At the SevenNet-l3i5 (machine-learned potential) level, Co2NbSi2 in I4/mmm shows a unit cell volume (Z = 2) of 126.7 Å³.
At the optB86b-vdW level, CuAl2O4 in Fd-3m shows a unit cell volume of 535.4 Å³ and a number of atoms in the cell of 56.
At the r2SCAN+rVV10 level, Tl2(HF2)F in Immm shows a unit cell volume of 431.8 Å³ and a number of atoms in the cell of 24.
According to PBE+D3(BJ), zinc oxide has a unit cell volume (4 atoms) of 48.27 Å³.
At the r2SCAN level, Sc4Pt2Ag3 in P-3m1 shows a unit cell volume (9 atoms) of 169.7 Å³ and a volume per atom of 18.86 Å³.
According to HSE06, MgBe3Se4 in P-43m has a unit cell volume (Z = 1) of 153.6 Å³ and a volume per atom of 19.20 Å³.
According to vdW-DF3-opt2, Sc3RuAg2 in P4/mmm has a unit cell volume of 110.3 Å³ and a number of atoms in the cell of 6.
At the HSE06 level, La2AuZnAg2 in Cm shows a unit cell volume of 584.5 Å³, a number of formula units Z of 4 and a volume per atom of 24.35 Å³.